r²SCAN+U+rVV10 run on K2CoBr2Cl4 (C2/m) finished: ΔE_hull = 144 meV atom⁻¹, density of states at the Fermi level = 0.29 per eV per atom, Sommerfeld constant without mass enhancement = 6.12 mJ/(mol K²), theoretical density = 3.20 g/cm³
r²SCAN run on Sc4MgRu3 (P4/mmm) finished: ΔE_hull = 37 meV atom⁻¹, cohesion energy = 5.06 eV/atom, density of states at the Fermi level = 0.50 per eV per atom, Sommerfeld constant without mass enhancement = 9.36 mJ/(mol K²), theoretical density = 6.02 g/cm³
r²SCAN+U run on Cu3Mn4ThO12 (Im-3) finished: ΔE_hull = 6 meV atom⁻¹, density of states at the Fermi level = 0.20 per eV per atom, Sommerfeld constant without mass enhancement = 9.4 mJ/(mol K²), theoretical density = 6.94 g/cm³, formation energy with SOC = -1.955 eV/atom
r²SCAN run on MnNiP2 (Pmn21) finished: ΔE_hull = 50 meV atom⁻¹, cohesion energy = 4.16 eV/atom, density of states at the Fermi level = 0.47 per eV per atom, Sommerfeld constant without mass enhancement = 4.48 mJ/(mol K²), theoretical density = 5.96 g/cm³
r²SCAN run on Mg15In4Al (P4/mmm) finished: ΔE_hull = 7 meV atom⁻¹, cohesion energy = 2.03 eV/atom, density of states at the Fermi level = 0.39 per eV per atom, Sommerfeld constant without mass enhancement = 18.4 mJ/(mol K²), theoretical density = 3.23 g/cm³
r²SCAN run on YFe2Co (R-3m) finished: ΔE_hull = 56 meV atom⁻¹, cohesion energy = 4.61 eV/atom, density of states at the Fermi level = 0.46 per eV per atom, Sommerfeld constant without mass enhancement = 4.36 mJ/(mol K²), theoretical density = 6.96 g/cm³
r²SCAN run on Mg6Ni5 (Immm) finished: ΔE_hull = 89 meV atom⁻¹, cohesion energy = 3.10 eV/atom, density of states at the Fermi level = 0.36 per eV per atom, Sommerfeld constant without mass enhancement = 9.2 mJ/(mol K²), theoretical density = 4.44 g/cm³
r²SCAN run on ZrRhIrPt (Pmmm) finished: ΔE_hull = 12 meV atom⁻¹, cohesion energy = 6.89 eV/atom, density of states at the Fermi level = 0.50 per eV per atom, Sommerfeld constant without mass enhancement = 4.76 mJ/(mol K²), theoretical density = 15.5 g/cm³, formation energy with SOC = -0.896 eV/atom
r²SCAN run on Y2Sc3 (R-3m) finished: ΔE_hull = 97 meV atom⁻¹, cohesion energy = 3.97 eV/atom, density of states at the Fermi level = 1.05 per eV per atom, Sommerfeld constant without mass enhancement = 12.40 mJ/(mol K²), theoretical density = 3.62 g/cm³
r²SCAN run on SrMgZnGa2 (I-4m2) finished: ΔE_hull = 24 meV atom⁻¹, cohesion energy = 2.52 eV/atom, density of states at the Fermi level = 0.36 per eV per atom, Sommerfeld constant without mass enhancement = 4.20 mJ/(mol K²), theoretical density = 4.80 g/cm³
r²SCAN run on TaW5Mo4 (P4/mmm) finished: ΔE_hull = 22 meV atom⁻¹, cohesion energy = 7.07 eV/atom, density of states at the Fermi level = 0.44 per eV per atom, Sommerfeld constant without mass enhancement = 10.3 mJ/(mol K²), theoretical density = 15.43 g/cm³, formation energy with SOC = -0.037 eV/atom
r²SCAN run on HfNb3Al2C2 (P3m1) finished: ΔE_hull = 45 meV atom⁻¹, cohesion energy = 6.65 eV/atom, density of states at the Fermi level = 0.37 per eV per atom, Sommerfeld constant without mass enhancement = 6.96 mJ/(mol K²), theoretical density = 7.42 g/cm³, formation energy with SOC = -0.644 eV/atom